ZrSI (space group Pmmn); r²SCAN+rVV10; volume of the unit cell: 166.6 Å³; number of formula units Z: 2